Computed values

r2SCAN+rVV10 predicts that RbLi2AsI6 in #148 has an unsigned quadrupole coupling constant (QCC) of Li of 0.0065 MHz, a Li NQR frequency ν$_{NQR}$ (highest line) of 0.0033 MHz, an As-site V$_{zz}$ of 0.077 ×10²¹ V/m², an asymmetry parameter η of the As EFG tensor of 0.00, an unsigned quadrupole coupling constant (QCC) of As of 0.576 MHz and an As NQR frequency ν$_{NQR}$ (highest line) of 0.288 MHz.